DFT results

According to PET-MAD-S 1.6 (machine-learned potential), orthorhombic Ti3MoAl2 (Cmmm, orthorhombic) has an incompressibility of 126 GPa.
According to r²SCAN, Sc5SiSe4 (I4/m) has an a-axis plasma energy of 3.7 eV and a Drude plasma energy ħω_p in the c direction of 4.8 eV.
At the r²SCAN level, PuNi3-type GdFe3 shows an ε″ (interband, 0.5 eV) of 70, an ε″ (interband, 0.75 eV) of 46, an ε″ (interband, 1 eV) of 31, an ε″ (interband, 1.25 eV) of 29, an ε″ (interband, 1.5 eV) of 27 and an ε″ (interband, 2 eV) of 22.
According to r²SCAN, tetragonal YbSe2 (P4/nmm, tetragonal) has an ε″ (interband, 0.5 eV) of 49, an ε″ (interband, 0.75 eV) of 28, an ε″ (interband, 1 eV) of 12, an ε″ (interband, 1.25 eV) of 7.5, an ε″ (interband, 1.5 eV) of 5.1 and an ε″ (interband, 2 eV) of 2.3.
At the HSE06 level, rhombohedral SrSc(BO3)2 (R-3, rhombohedral) shows a calculated energy gap for one spin direction of 7.54 eV.
According to LDA, cubic Sn6SiO8 (F-43m, cubic) has a VRH Poisson's ratio of 0.316, a longitudinal wave velocity of the polycrystalline aggregate of 3.772 km s⁻¹, a shear sound speed (polycrystalline) of 1.955 km s⁻¹ and an elastic-constant Debye temperature TD of 250.5 K.
According to r²SCAN, rhombohedral CuSiAsS (R3m, rhombohedral) has an in-plane (ab) hole effective mass of 0.45 mₑ and a c-axis hole effective mass of 1.4 mₑ.
According to HSE06+SOC, n-type conduction in monoclinic C16H16CdO10S (C2, monoclinic) (remark: The electrons are so heavy that they may hop rather than move in bands, which the calculation assumes) has a maximum power factor divided by relaxation time at room temperature of 3.5 ×10¹⁰ W/(m K² s), a maximum power factor divided by relaxation time at 600 K of 2.6 ×10¹⁰ W/(m K² s) and a maximum power factor divided by relaxation time at 900 K of 2.1 ×10¹⁰ W/(m K² s).
At the r²SCAN+U level, monoclinic NiFe2(PO4)2 (P21, monoclinic) shows an EFG Vzz (Ni) of -1.12 ×10²¹ V/m², a Ni quadrupolar asymmetry parameter ηQ of 0.53, an unsigned quadrupole coupling constant (QCC) of Ni of 4.37 MHz and a highest pure quadrupole resonance frequency of nickel of 2.29 MHz.
At the r²SCAN level, the (210) surface of cubic Ni2GaO4 (Fd-3m, cubic) shows a surface energy of 1.62 J/m².
According to r²SCAN+rVV10, monoclinic CdIn2Cl2F2 (C2/m, monoclinic) has an EFG Vzz (Cd) of 2.81 ×10²¹ V/m², a Cd quadrupolar asymmetry parameter ηQ of 0.68, an EFG Vzz (In) of -7.62 ×10²¹ V/m², an In quadrupolar asymmetry parameter ηQ of 0.47, an unsigned quadrupole coupling constant (QCC) of In of 142 MHz and a highest pure quadrupole resonance frequency of indium of 23.3 MHz.
According to r²SCAN+rVV10, monoclinic C7H3Br2N (C2/m, monoclinic) has a C 2p orbital occupancy per atom of 2.7, a centroid of the occupied C 2p PDOS (E_VBM = 0) of -4.67 eV, a H 1s orbital occupancy per atom of 0.7, a centroid of the occupied H 1s PDOS (E_VBM = 0) of -5.42 eV, a N 2p orbital occupancy per atom of 3.5 and a centroid of the occupied N 2p PDOS (E_VBM = 0) of -2.98 eV.
According to HSE06, the (100) surface of tetragonal strontium copper tungstate (I4/m, tetragonal) (d_slab = 8.0 Å) has a maximum atom-resolved spin moment of 0.737 μ_B.
According to r²SCAN+rVV10 with HSE06 band edges, the CaF2(110) (fluorite structure)–Au(001) interface has an electron barrier height of 5.38 eV.
According to PET-OMat-S (machine-learned potential), InFeIr2 (Fm-3m) has an incompressibility of 203 GPa.
According to r²SCAN, Sr3RhO6 (R-3) has a stiffness coefficient c11 of 159 GPa, a stiffness coefficient c12 of 69.9 GPa, a stiffness coefficient c13 of 76.3 GPa, a stiffness coefficient c33 of 122 GPa, a stiffness coefficient c44 of 27.9 GPa and a stiffness coefficient c14 of -0.6 GPa.
According to LDA, CoSi2 (P6/mmm) (remark: doubtful: it includes the strain energy of another functional's geometry) has a total energy with respect to the I4/mcm structure of 741.9 meV per atom.
According to HSE06, rhombohedral SnHfO3 (R3m, rhombohedral) (input structure in space group R3c) has a calculated bandgap of 3.74 eV.
At the r²SCAN+U level, monoclinic cerium pyrosilicate (remark: without LO-TO splitting) shows a highest-frequency Γ mode without LO–TO splitting of 1095 cm⁻¹.
According to r²SCAN+SOC, tetragonal SrAg2Ge2 (I4/mmm, tetragonal) (remark: The undoped crystal's own electrons and holes change the coefficient by 10 μV/K or more up to 10²⁰ per cm³ at 300 K, up to 10²¹ at 600 K and up to 10²¹ at 900 K, and the second set's often at heavier doping and lower temperature too. Those values hang on the overlap, and on giving electrons and holes the same relaxation time. r2SCAN can close a real gap) has an undoped electrical conductivity over relaxation time at room temperature of 580 ×10¹⁸ per Ω m s, an undoped electrical conductivity over relaxation time at 600 K of 580 ×10¹⁸ per Ω m s and an undoped electrical conductivity over relaxation time at 900 K of 580 ×10¹⁸ per Ω m s.
According to r²SCAN, cubic Co2TiSi (Fm-3m, cubic) has a V/N of 11.7 Å³/atom.
At the HSE06 level, Si(i) migration in zinc-blende aluminium arsenide (charge state 0) (remark: At the highest saddle the closed shell isn't the lowest electronic state; If the spin changes on the way, to 2 unpaired electrons, the barrier in r2SCAN could be as low as 0.52 eV) shows a ΔEm for 3D migration of 0.64 eV.
At the r²SCAN with HSE06 band edges level, a Mn(Hf) center in monoclinic Hf3O3N2 (Cm, monoclinic) (2a (0.05, 0, 0.68)) shows a ZPL energy for hole capture by the -2 charge state of 2.67 eV, an E_rel (h⁺ capture at q = -2) of 0.89 eV, an average vibrational quantum for hole capture by a center of charge -2 of 65 meV, a lower bound on the electron–phonon coupling strength (Huang–Rhys S) for hole capture at defect charge -2 of 13.7, a classical barrier height Eb for nonradiative h⁺ capture at q = -2 of 0.90 eV and a photoluminescence peak energy for radiative recombination of a valence-band hole with the defect in charge state -2 of 1.78 eV.
According to HSE06, the (110) surface of CaLaS2 (P4/mmm) (17.2 Å film) (remark: doubtful: it includes the strain energy of another functional's geometry) has a surface energy of 0.53 J/m².